First-principles data

orthorhombic TiSi(210)/orthorhombic AlGaN₂(010) [wurtzite (10-10)] interface by r²SCAN+rVV10 -> shortest distance across 1.83 Å, interface dipole 0.10 eV
tetragonal Ca₂InSi₂ (space group P4/mbm, No. 127) by r2SCAN -> plasma frequency 3.82 eV, rms Fermi velocity 6.39 ×10⁵ m/s, resistivity times mean free path 23.2 ×10⁻¹⁶ Ω m², lowest plasma frequency 3.02 eV, highest plasma frequency 4.16 eV, resistivity times mean free path along best axis 22.2 ×10⁻¹⁶ Ω m²
monoclinic Ge₄Pd₃Rh (space group Pm, No. 6) by r2SCAN -> unscreened plasma energy of free electrons 4.32 eV, least unscreened plasma energy over polarisations 3.20 eV, lowest plasmon 18.30 eV, sunlight absorbed by an opaque piece 45 %, daylight through a 10 nm film 21 %, width of hyperbolic range 0.00 eV
BaLaRh4 (space group F-43m) by r2SCAN -> unscreened plasma energy of free electrons 4.04 eV, lowest plasmon 9.11 eV, plasmonic quality −ε1/ε2 at 633 nm 0.54, sunlight absorbed by an opaque piece 39 %, daylight through a 10 nm film 26 %, mean interband ε2 from 800 to 2500 nm 45
orthorhombic Al₅P₃Se₃ (space group Pmm2, No. 25) by r²SCAN+SOC -> undoped carriers of each sign (600 K) 4.3e+14 per cm³, undoped carriers of each sign (900 K) 4.5e+16 per cm³
orthorhombic C₆H₆O₆U (space group Pnnm, No. 58) by r²SCAN+rVV10 -> calculated least direct gap 2.64 eV, calculated band gap with spin-orbit coupling 2.42 eV
tetragonal Nb₇W (space group I4/mmm, No. 139) by r2SCAN -> shear modulus 29.1 GPa, Young's modulus 83.0 GPa, Poisson ratio 0.43, density 9.78 g/cm³, hydrostatic bulk modulus 188 GPa, universal anisotropy index 2.6
Zr6IrIn2 (space group P-62m) by r2SCAN -> reflectance (450 nm) 50 %, reflectance (550 nm) 49 %, reflectance (633 nm) 52 %, reflectance (650 nm) 52 %
monoclinic Ca₂O₈Ti₃ (space group C2/m, No. 12), F substitutional on O, 8j site at (0.1, 0.22, 0.89), most favorable growth conditions for the defect by r²SCAN with HSE06 band edges (remark: further charges may be stable) -> formation energy with Fermi level at valence band top (charge +1) -3.50 eV
rhombohedral CdIn₄P₄Se (space group R3m, No. 160), Sn substitutional on In, Wyckoff position 3a at (0, 0, 0.8), chemical potentials most favourable to the defect by r²SCAN+rVV10 with HSE06 band edges -> formation energy with Fermi level in mid gap -0.16 eV
monoclinic Nb₃PtTa₆ (space group P2₁/m, No. 11) by r2SCAN -> nearest neighbours (Ta–Pt) 2.71 Å, nearest neighbours (Ta–Nb) 2.78 Å, nearest neighbours (Ta–Ta) 2.78 Å
monoclinic AsCdSbSn (space group Cc, No. 9), temperature: 600 K by r²SCAN+rVV10 -> median free path (heat carriers) 82 nm, median speed (heat carriers) 1.9 km/s, median lifetime (heat carriers) 42 ps
monoclinic Al₂Cu₃GaSe₆ (space group C2, No. 5) by r2SCAN -> elastic constant (C46) 0.0 GPa
Co2Al3 (space group I4/mmm) by EAM (force field) (remark: doubtful: it relaxed to a cell whose proportions differ from the given one's by over 8%) -> volume 12 Å³ per atom
Pd5InAs (space group P4/mmm) by r²SCAN+SOC (remark: The undoped crystal's own electrons and holes change the coefficient by 10 μV/K or more up to 10²⁰ per cm³ at 300 K, up to 10²¹ at 600 K and up to 10²¹ at 900 K, and the second set's often at heavier doping and lower temperature too. Those values, of which some even have their sign reversed, hang on the overlap, and on giving electrons and holes the same relaxation time. r2SCAN can close a real gap) -> undoped conductivity over relaxation time (a, 300 K) 190 ×10¹⁸ per Ω m s, undoped conductivity over relaxation time (a, 600 K) 190 ×10¹⁸ per Ω m s, undoped conductivity over relaxation time (a, 900 K) 200 ×10¹⁸ per Ω m s, undoped conductivity over relaxation time (c, 300 K) 270 ×10¹⁸ per Ω m s, undoped conductivity over relaxation time (c, 600 K) 270 ×10¹⁸ per Ω m s, undoped conductivity over relaxation time (c, 900 K) 280 ×10¹⁸ per Ω m s
Nb3InC (space group Cmcm) by r2SCAN -> field gradient Vzz (In) 14.4 ×10²¹ V/m², field gradient's asymmetry (In) 0.51, quadrupole coupling size (In) 269 MHz, highest NQR line (In) 43.9 MHz, field gradient Vzz (C) 0.61 ×10²¹ V/m², field gradient's asymmetry (C) 0.44
(100)-oriented orthorhombic Ag₂InS₄Sn surface (space group Pmn2₁, No. 31), outermost layer InSnS₂, subsurface S by r²SCAN+rVV10 -> work function 4.7 eV
tetragonal ordered Mg₀.₂₅Zn₀.₇₅Ni (space group P4/mmm, No. 123) by HSE06 -> lowest optical phonon at the zone centre (negative if imaginary) 128.8 cm⁻¹
tetragonal CoNi₈ (space group I4/mmm, No. 139) by r2SCAN -> mean phonon frequency (Co) 209 cm-1, mean phonon frequency (Ni) 214 cm-1
rhombohedral Te (space group R-3, No. 148) by r²SCAN+SOC (remark: The undoped crystal's own electrons and holes change the coefficient by 10 μV/K or more up to 10¹⁸ per cm³ at 600 K and up to 10²⁰ at 900 K, and the second set's often at heavier doping and lower temperature too. Those values hang on the gap, and on giving electrons and holes the same relaxation time. r2SCAN usually makes a gap too narrow. HSE06 gives these bands a gap of 0.77 eV) -> undoped conductivity over relaxation time (a, 300 K) 0.00022 ×10¹⁸ per Ω m s, undoped conductivity over relaxation time (a, 600 K) 0.16 ×10¹⁸ per Ω m s, undoped conductivity over relaxation time (a, 900 K) 1.9 ×10¹⁸ per Ω m s, undoped conductivity over relaxation time (c, 300 K) 7.7e-05 ×10¹⁸ per Ω m s, undoped conductivity over relaxation time (c, 600 K) 0.061 ×10¹⁸ per Ω m s, undoped conductivity over relaxation time (c, 900 K) 0.72 ×10¹⁸ per Ω m s
K2SnO2 (space group P212121) by HSE06 -> calculated least direct gap 3.18 eV, calculated band gap with spin-orbit coupling 3.17 eV
Y2MgPtO6 (space group R3) by r²SCAN shifted to the HSE06 gap -> refractive index at long wavelengths 2.10, electronic permittivity 4.42, refractive index at 589 nm 2.15, birefringence at long wavelengths 0.052, birefringence at 589 nm 0.054, Abbe number 30
monoclinic IrPt₅Se₁₂ (space group C2/m, No. 12) by r²SCAN+rVV10 -> mean Bader basin volume (Pt) 17.8 Å³, mean Bader basin volume (Ir) 17.3 Å³, mean Bader basin volume (Se) 23.1 Å³
CaMgSn (space group P4/nmm) by r2SCAN -> mean phonon frequency (Ca) 139 cm-1, mean phonon frequency (Mg) 213 cm-1, mean phonon frequency (Sn) 100 cm-1